Computed values

crystal  symmetry  method  unit cell volume (Z = 2) [Å³]  volume per atom [Å³]
Hf<sub>8</sub>Pt  I4/mmm  SevenNet-0 (machine-learned potential)  377.9  21.00